Simulation summary

* C8H11FeO5 in P21/m: r2SCAN+rVV10 field gradient Vzz (Fe) -4.65 ×10²¹ V/m², field gradient's asymmetry (Fe) 0.81
* CuAlSeS in I2$_{1}$2$_{1}$2$_{1}$, #24, n-type conduction: HSE06+SOC Seebeck coefficient at 300 K (doping 1e+18 per cm³) -308 μV/K, Seebeck coefficient at 300 K (doping 1e+19 per cm³) -132 μV/K, Seebeck coefficient at 300 K (doping 1e+20 per cm³) -56 μV/K
* La2PtGa7 in P-4m2: r2SCAN calculated band gap with spin-orbit coupling 0.00 eV
* SrSnS$_{3}$ in Pnma, #62: r2SCAN rms displacement along one axis at 0 K (Sr) 0.046 Å, rms displacement along one axis at 0 K (Sn) 0.037 Å, rms displacement along one axis at 0 K (S) 0.052 Å
* alpha-La$_{2}$W$_{2}$O$_{9}$, (010) surface, outermost layer 2 O, subsurface La, from the bulk band edges: HSE06 surface electron affinity 3.11 eV
* Y3LuW4N12 in C2: SevenNet-l3i5 (machine-learned potential) bulk modulus 90 GPa
* SrCa$_{2}$IrO$_{6}$ in P2$_{1}$/c, #14: r2SCAN gap slope with pressure -8.6 meV/GPa, calculated gap slope with log volume 0.92 eV, calculated least direct gap slope with log volume 0.92 eV, log moment slope with log volume 0.09, hydrostatic bulk modulus 107 GPa
* Sc4ZrO in C2/c, (001) surface, ending in half a plane of Zr over Sc: r2SCAN outer atoms move out from slab middle (Zr) -0.71 Å
* CaCr$_{2}$(P$_{2}$O$_{7}$)$_{2}$ in P1, #1: r2SCAN+U bulk modulus 90 GPa
* CaZrO$_{3}$ in I4/mcm, #140: r2SCAN mean Bader basin volume (Ca) 12.8 Å³, mean Bader basin volume (Zr) 9.7 Å³, mean Bader basin volume (O) 14.5 Å³
* Mg$_{2}$InSbN$_{4}$ in Pmn2$_{1}$, #31, n-type conduction: r2SCAN+SOC Seebeck coefficient at 300 K (doping 1e+18 per cm³) -271 μV/K, Seebeck coefficient at 300 K (doping 1e+19 per cm³) -106 μV/K, Seebeck coefficient at 300 K (doping 1e+20 per cm³) -28 μV/K
* Na$_{2}$BaCuF$_{8}$ in P$\bar{1}$, #2: HSE06 calculated band gap 3.57 eV
* Al$_{3}$RhCo$_{4}$Ir$_{4}$ in P2/m, #10: PET-OMat-S (machine-learned potential) shear modulus (Hill average) 64.32 GPa, Young's modulus (Hill average) 173.7 GPa, Poisson's ratio (Hill average) 0.350, longitudinal speed of sound in a polycrystal 4.694 km/s, transverse speed of sound in a polycrystal 2.254 km/s, elastic Debye temperature 321.0 K
* Mg$_{2}$SnS in R$\bar{3}$m, #166: HSE06 calculated band gap 0.00 eV
* MgMnGe in P4/nmm, #129: PBEsol+DMFT at 600 K with a fixed double counting, paramagnetic paramagnet's gap by DMFT 0.0 eV, largest instantaneous local moment along one axis by DMFT 3.28 μB, paramagnet's largest lasting local moment along one axis by DMFT 3.00 μB
* TlNdS$_{2}$ in R$\bar{3}$m, #166, hole-type charge carriers: r2SCAN+SOC Seebeck coefficient at 600 K (doping 1e+18 per cm³) 459 μV/K, Seebeck coefficient at 600 K (doping 1e+19 per cm³) 266 μV/K, Seebeck coefficient at 600 K (doping 1e+20 per cm³) 106 μV/K
* Ba$_{2}$Si$_{3}$O$_{8}$ in P2$_{1}$/c, #14: r2SCAN bulk over shear modulus 1.86, longitudinal sound speed 5.25 km/s, transverse sound speed 2.94 km/s, mean sound speed 3.27 km/s, Debye temperature 389 K, minimum lattice thermal conductivity 0.99 W/(m K)
* Ba3IrO6 in C2/m: r2SCAN calculated Kane energy of the transition across the least direct gap 0.01 eV
* Sr$_{8}$Fe$_{3}$N$_{8}$ in C2/m, #12: r2SCAN bulk modulus 66 GPa
* Sc$_{2}$Ge$_{2}$Te$_{5}$ in Cm, #8: r2SCAN+rVV10 formation energy -0.81 eV/atom
* Sc$_{3}$ZrCo in C2/m, #12: r2SCAN resistivity times mean free path along worst axis 29.6 ×10⁻¹⁶ Ω m², spin polarisation of current -4 %
* Sc5HfN6 in C2/m: r2SCAN wavelength (dip in reflectance) 750 nm, reflectance (dip in reflectance) 1 %
* Mg$_{2}$HfTiO$_{6}$ in R3, #146: PBEsol volume 10.7 Å³/atom
* GaAlSb$_{2}$ in P$\bar{4}$m2, #115, point defect $\mathrm{Vac_{Sb}}$: HSE06 zero phonon line (hole capture at charge 0) 0.64 eV, relaxation energy (hole capture at charge 0) 0.34 eV, mean phonon energy (hole capture at charge 0) 15 meV, lower bound on the Huang Rhys factor (hole capture at charge 0) 22.2, classical barrier to nonradiative capture (hole capture at charge 0) 0.07 eV
* LiSr$_{3}$SbO$_{6}$ in R$\bar{3}$c, #167, (11$\bar{2}$0) surface, outermost layer 2 Sr, subsurface 2 O, from the bulk band edges: HSE06 surface electron affinity -0.46 eV
* Pd2GaSi in P21/m: r2SCAN magnetic moment 0.00 μB/atom
* Sr$_{2}$Rh$_{3}$AgBi$_{4}$ in P$\bar{4}$m2, #115: r2SCAN+rVV10 electrons per atom (filled shells, Rh 4d) 8.6, band centre from the Fermi level (filled shells, Rh 4d) -2.05 eV, electrons per atom (filled shells, Ag 4d) 9.8, band centre from the Fermi level (filled shells, Ag 4d) -5.35 eV, electrons per atom (filled shells, Bi 6s) 1.7, band centre from the Fermi level (filled shells, Bi 6s) -11.38 eV
* CoTi$_{2}$S$_{4}$ in C2/m, #12: r2SCAN elastic constant (C44) 54.5 GPa, elastic constant (C55) 49.8 GPa, elastic constant (C66) 72.7 GPa, elastic constant (C15) -5.2 GPa, elastic constant (C25) -0.5 GPa, elastic constant (C35) -7.9 GPa
* Ta$_{2}$Nb$_{9}$ in C2/m, #12, uniaxial strain ∥ [001]: +3%: r2SCAN volume 18.1 Å³/atom
* MgSb$_{3}$ in Pmm2, #25: r2SCAN+rVV10 resistivity times mean free path along worst axis 57.7 ×10⁻¹⁶ Ω m²
* BaCo$_{2}$GaAs in Cmme, #67, ferromagnetic: PBEsol formation energy -0.40 eV/atom
* C$_{7}$H$_{14}$O$_{6}$P$_{2}$ in C2/c, #15: r2SCAN+rVV10 hole mass (along b) 27 m_e, hole mass (along a) 31 m_e